Compound  Functional  Remark  Result
Ta3Ni gate on amorphous Al2O3  r²SCAN  a learned potential made the glass; this method failed a lab check: effective work function on HfO₂  effective gate work function φ_m,eff 4.026 eV
crystalline ZrN on amorphous HfSiO4  r²SCAN  a learned potential made the glass; this method failed its lab check  effective gate work function φ_m,eff 3.651 eV
largely disordered Pb gate on amorphous ZrO2, interfacial oxygen 2 nm⁻²  r²SCAN  a learned potential made the glass; this method failed its lab check  effective gate work function φ_m,eff 4.412 eV
Nb gate on amorphous Al2O3  r²SCAN  a learned potential made the glass; this method failed a lab check: effective work function on HfO₂  effective gate work function φ_m,eff 3.92 eV
Ta3Ir gate on amorphous SiO2  r²SCAN  a learned potential made the glass  effective gate work function φ_m,eff 4.037 eV; electrode work function (WF) after interface cleavage 4.135 eV
Al3Ni gate on amorphous ZrO2  r²SCAN  a learned potential made the glass; this method failed a lab check: effective work function on HfO₂  effective gate work function φ_m,eff 3.654 eV
MnTl on amorphous Al2O3  r²SCAN  a learned potential made the glass; this method failed a lab check: effective work function on HfO₂  effective gate work function φ_m,eff 3.90 eV